[r2SCAN] In3O8Rb3Ru (R-3m, no. 166): ⟨μ_spin(Ru)⟩ including induced moments = 2 Bohr magnetons
[r2SCAN] Al3N4Ti (Pm-3m, no. 221), dilute Cu solute (remark: it replaces Al): enthalpy of solution at saturation = -0.42 eV, volume change of the host lattice = 3.0 Å³ per solute atom
[HISS] CNO2Sc4(100) surface (I4/mmm, no. 139), 6.7 Å thick layer: work function = 1.85 eV
[r²SCAN+rVV10 with HSE06 band edges] P-3m1 Hf2N2S(01-11) on F-43m BeS(110): valence band offset (Hf2N2S relative to BeS) = 0.46 eV, conduction band offset (Hf2N2S relative to BeS) = -1.87 eV
[r2SCAN] LaIrPdGa2 (P4/nmm): 5d-projected electron count per La site in the occupied bands = 2.0, centre of gravity of the occupied La 5d states with respect to the Fermi energy = -2.78 eV, 4f-projected electron count per La site in the occupied bands = 0.2, centre of gravity of the occupied La 4f states with respect to the Fermi energy = -1.91 eV, 5d-projected electron count per Ir site in the occupied bands = 8.1, centre of gravity of the occupied Ir 5d states with respect to the Fermi energy = -2.57 eV
[r²SCAN+U] CsF6NaPu (P-31c, no. 163): calculated minimum direct band gap = 2.27 eV, calculated E_gap with SO coupling = 2.07 eV
[r2SCAN] Ag2GdSe4Y (Cmm2, no. 35): calculated E_g = 1.37 eV
[r²SCAN+rVV10] P63mc BeO(11-20) on P212121 Ag2SiO3(001): work of separation = 1.07 J/m², shortest nearest-neighbour distance across the interface = 1.57 Å, interface dipole = 0.789 eV
[r2SCAN] Ag3Al4SnSr2 (P-4m2, no. 115): Sr-4d N(E_F) per eV per Sr atom = 0.46, Ag-4d N(E_F) per eV per Ag atom = 0.058, Al-3p N(E_F) per eV per Al atom = 0.47, Sn-5s N(E_F) per eV per Sn atom = 0.039, Sn-5p N(E_F) per eV per Sn atom = 0.21
[HSE06] C4H10N2O10Zn (C2/c), (100) surface, ending in O over 2 H, from the bulk band edges: surface EA = 2.86 eV
[r²SCAN+rVV10] CeIn2PuSe4 (P2/m): average electron effective mass = 8.00 m_e
[r²SCAN+rVV10] trigonal NiTe2(0001)/trirutile MgSb2O6(001): shortest nearest-neighbour distance across the interface = 2.07 Å, interface dipole = -1.30 eV
[r2SCAN] Ga5Mg3Zn6 (Pmmn, no. 59): ρλ along the worst axis = 24.3 ×10⁻¹⁶ Ω m²
[r2SCAN] CaGa2Pt (Cmcm, no. 63), neutral platinum vacancy, Pt-rich limit: formation energy before relaxation = 2.88 eV, total moment difference (final − initial) = 0.0 Bohr magnetons
[r2SCAN] O5STi (C2/c, no. 15): B/G ratio = 1.51, longitudinal speed of sound = 6.56 km/s, shear wave velocity = 3.89 km/s, v_m = 4.31 km/s, Debye characteristic temperature = 560 K, minimum phonon thermal conductivity = 1.5 W/(m·K)
[HSE06] C8H40N4O16P4 (P21/c, no. 14): calculated E_g = 7.81 eV
[r²SCAN+rVV10 with HSE06 band edges] Immm Sr2PdO3(001) on Fm-3m TmN(100) (remark: 4f levels left out): valence band offset (Sr2PdO3 relative to TmN) = -1.16 eV, conduction band offset (Sr2PdO3 relative to TmN) = -0.07 eV
[r2SCAN] FNNb (I41md, no. 109): modulus of rigidity = 34 GPa, Young's modulus = 93 GPa
[r2SCAN] Ca6AsN2Br3 (C2/m): calculated E_g = 2.34 eV
[r2SCAN] chalcopyrite GaAs0.5P0.5, P 2p core level, reference: CoP, in space group 62: binding energy E_B (E_VBM = 0) = 128.10 eV, core-level binding energy shift = -1.40 eV, core-level shift excluding final-state screening = -1.82 eV, BE shift due to core-hole screening = 0.42 eV
[PET-MAD-S 1.6 (machine-learned potential)] CuRuTa (I4mm, no. 107) (remark: without LO-TO splitting): highest phonon wavenumber at q = 0 (without LO–TO splitting) = 225 cm⁻¹
[r²SCAN+rVV10] hexagonal Ta2GaC(0001)/tetragonal InGaP2(112) [zincblende (110)]: shortest nearest-neighbour distance across the interface = 2.42 Å, interface dipole = 0.684 eV
[r2SCAN] B2CoFe (Pmc21, no. 26) (remark: the magnetic order is undecided): largest atomic magnetic moment = 1.77 Bohr magnetons, volume magnetization μ_0M = 0.00 T, absolute spin polarisation at the Fermi level = 0.00 %, ferromagnetic stabilization energy relative to the lowest competing magnetic order = -4 meV per magnetic atom
[PBE0] wurtzite AlN (P63mc, no. 186), complex formed by titanium substituting for aluminum and lithium substituting for aluminum: (+/0) donor level above the valence band = 0.98 eV, (0/-) acceptor level above the valence band = 1.70 eV, (-/2-) double acceptor level above the valence band = 4.95 eV